First-principles data

When Pb4SeSnTe4 (I4/mmm) is calculated with GGA-PBEsol, the bulk elastic modulus is 46 GPa. We ran MACE-MPA-0 (machine-learned potential) on Al2AsGaP2 (I4mm) and found that its bulk elastic modulus is 95 GPa. When NiSnZn (F-43m) is calculated with r²SCAN, the bulk elastic modulus is 109 GPa. When In2Al5As6Bi (R3m) is calculated with MACE-MPA-0 (machine-learned potential), the bulk elastic modulus is 62 GPa. When Nb5Si3 (I4/mcm) is calculated with r²SCAN, the bulk elastic modulus is 205 GPa. When Ag2MgCl2Br2 (Cmmm) is calculated with vdW-DF2, the bulk elastic modulus is 27 GPa. When LiO3Ta (R3m) is calculated with r²SCAN, the bulk elastic modulus is 171 GPa. In the lab, LiO3Ta (trigonal, R3c) shows a bulk modulus of 126.36 GPa (298 K, adiabatic, Hill average of single-crystal elastic constants). We ran r²SCAN on ordered CaGe0.75Si0.25B2O6 (P-1) and found that its bulk elastic modulus is 145 GPa.